* RbSbB₂O₆ (Cc): r2SCAN enthalpy of formation -2.21 eV per atom
* CoPd₃ intermetallic (Cmmm): HSE06 enthalpy of formation -0.28 eV per atom
* NiRu₃Al₄ intermetallic (P4/mmm): LDA enthalpy of formation -0.67 eV per atom
* GaAl₂B₂As₅ (R3m): PET-OMat-S (machine-learned potential) enthalpy of formation -0.05 eV per atom